Compound & Space group & Method & Computed smallest direct band-gap energy E$_g$,dir [eV] \\
\hline
Na3Ca2EuBiSb2 & Amm2 & HSE06 hybrid DFT & 1.09 \\